DFT results

| compound | space group | method | volume of the conventional unit cell [Å³] | number of atoms in the cell |
|---|---|---|---|---|
| orthorhombic MgFePt2 | Pmmm | OFR2 | 57.81 | 4 |